According to r²SCAN, YIn3S6 (space group P21/m) (at 300 K) has a lattice thermal conductivity within one 100 nm grain (a) of 1.1 W/(m K), a lattice thermal conductivity within one 100 nm grain (b) of 1.7 W/(m K) and a lattice thermal conductivity within one 100 nm grain (c) of 0.78 W/(m K).
According to r2SCAN+U, Y4MgCr3O12 (space group P-1) has a bulk over shear modulus of 1.89, a longitudinal sound speed of 7.72 km/s, a transverse sound speed of 4.30 km/s, a mean sound speed of 4.79 km/s, a Debye temperature of 641 K and a minimum lattice thermal conductivity of 1.8 W/(m K).
At the r2SCAN (on a learned potential's structures, which DFT didn't relax again where its forces were small, with any size correction from that potential's own relaxations) level, 6H-SiC (space group P63mc) shows a migration barrier for interstitial Cu along the easiest path of 1.67 eV.
According to r²SCAN, the (20-1) monoclinic Hf<sub>4</sub>CN<sub>2</sub> surface (space group C2/m) has a work function of 3.69 eV.
At the r²SCAN level, tetragonal Ir<sub>4</sub>Zn<sub>2</sub>InSn (space group P4/mmm) shows a formation energy of -0.20 eV/atom.
According to RS-DDH, orthorhombic Fr<sub>4</sub>AuBr<sub>3</sub> (space group Cmmm) has a calculated widest gap near the Fermi level of 4.874 eV and a calculated gap between filled and empty levels of 4.874 eV.
At the r²SCAN level, the (210) triclinic Li<sub>3</sub>Y<sub>7</sub>Ge<sub>2</sub>S<sub>8</sub> surface (space group P1) shows a surface energy of 0.63 J/m2.
According to HSE06 + SOC, rhombohedral HfS<sub>2</sub> (space group R-3m) has a undoped Seebeck coefficient with scattering by density of states (900 K) of -508 μV/K.
At the r²SCAN level, orthorhombic In<sub>2</sub>Sn<sub>4</sub>Bi (space group Cmmm) shows a resistivity times mean free path along worst axis of 17.9 ×10⁻¹⁶ Ω m².
According to r2SCAN with the coupling to phonons, Zr<sub>2</sub>InN MAX phase has a Sommerfeld coefficient γ in r2SCAN of 5.49 mJ/(mol K²).
At the r²SCAN level, monoclinic Ce<sub>3</sub>Am<sub>2</sub>O<sub>10</sub> (space group C2/m) shows a mean Bader basin volume (Ce) of 14.9 Å³, a mean Bader basin volume (Am) of 15.1 Å³ and a mean Bader basin volume (O) of 12.4 Å³.
At the r²SCAN level, NbCo9Al2 (space group P4/mmm) shows a magnetic moment of 1.16 μB/atom.